Calculated properties

formula, space group, case, method, result
V2O3F, Imma, -, r2SCAN+U shifted to the HSE06 gap, calculated offset of the absorption onset above the band gap 0.07 eV; direct absorption onset at α = 10 μm⁻¹ 2.24 eV; α_dir(589 nm) 3.8 per μm; limiting efficiency of a 0.5-micrometre-thick solar cell based on the direct absorption spectrum 23.1 %
SrAu9Al2, I41/amd, -, r²SCAN, enthalpy of formation -0.38 eV per atom
Ir8In, I4/mmm, "(110) slab, 11.6 Å slab", MACE-MPA-0 (machine-learned potential), surface energy γ 2.95 J/m2
Ba3P4, Fdd2, -, r2SCAN+rVV10, "rms displacement of Ba along the a axis at 298 K 0.106 angstrom; root-mean-square displacement of barium atoms along b at 298 K 0.120 angstrom; u_rms,∥c(Ba, 298 K) 0.106 angstrom; rms displacement of P along the a axis at 298 K 0.104 angstrom; root-mean-square displacement of phosphorus atoms along b at 298 K 0.108 angstrom; u_rms,∥c(P, 298 K) 0.103 angstrom"
Sr5Sn3, I4/mcm, -, r²SCAN, total magnetic moment per atom 0.00 Bohr magnetons per atom
CaAgSb, P63mc, -, r2SCAN+rVV10, effective mass of electrons 0.37 m_0
Rb2BeF4 (rubidium fluoroberyllate), Pnma, -, r²SCAN, phonon free energy Fph(50 K) 51 meV per atom; phonon free energy Fph(100 K) 47 meV per atom; phonon free energy Fph(200 K) 29 meV per atom; phonon free energy Fph(298 K) 2 meV per atom; phonon free energy Fph(600 K) -120 meV per atom; phonon free energy Fph(1000 K) -337 meV per atom
La4GeSi3, Pmm2, "(001) biaxial strain, ε = +1.5%", r2SCAN+SOC, electronic DOS in a window of about ±0.2 eV centered on the Fermi energy 0.860 states/eV per atom